Computed values

[r2SCAN meta-GGA] RaMgF4 [Cmc21]: electron effective mass along b = 0.43 m_e, electron effective mass along the a axis = 0.44 m_e, electron effective mass along c = 0.45 m_e
[r2SCAN+rVV10] C24H40O2 [P-1]: me* at 15° from [101] = 5.4 m_e, electron effective mass at 20° from the a axis = 12 m_e, effective electron mass along a direction 16° from [010] = 19 m_e
[r2SCAN+rVV10] C12H12N2OS [P21]: me* at 13° from [10−1] = 2.2 m_e, me* at 26° from [101] = 2.7 m_e, electron effective mass along b = 12 m_e
[r2SCAN+rVV10] CsRb2Np3S8 [R3m]: me* in the ab plane = 4.0 m_e
[r2SCAN+rVV10] Sn2AsP [R3m]: me* in the ab plane = 0.36 m_e, electron effective mass along c = 0.49 m_e
[r2SCAN meta-GGA] TlPd2S3 [P-3m1]: me* in the ab plane = 0.52 m_e, electron effective mass along c = 0.43 m_e
[r2SCAN+rVV10] Cs2RbNbBr8 [P2/m]: electron effective mass along the a axis = 1.4 m_e, effective mass of electrons along the ab-plane normal = 22 m_e, electron effective mass along b = 33 m_e
[r2SCAN meta-GGA] Na3BeAlSi2O8 [P21212]: electron effective mass along the a axis = 0.49 m_e, electron effective mass along b = 0.51 m_e, electron effective mass along c = 0.51 m_e